Calculations on the NbSi2/Ge (110) interface with r²SCAN with HSE06 band edges yield an Ec − EF at the interface of 0.701 eV and an EF − Ev at the interface of -0.0480 eV.